First-principles data

Crystal  Symmetry  Theory  Cell volume V (6 atoms) [Å³]  Volume per atom [Å³]
SnClF  P63/mmc  PBEsol  186.4  31.07